Computed values

formula & symmetry & system & theory & remark & PL FWHM (300 K, hole capture, initial charge -1) [eV] \\
\hline
C20H44Li2N4 & P-1 & H vacancy, site 2i at 0.46 0.12 0.08 & r2SCAN+rVV10 with HSE06 band edges & further charges may be stable & 0.70 \\
Sr3GeO5 & P4/ncc, tetragonal & substitutional Sb impurity at the Ge site (Sb_Ge) & r2SCAN with HSE06 band edges & - & 0.59 \\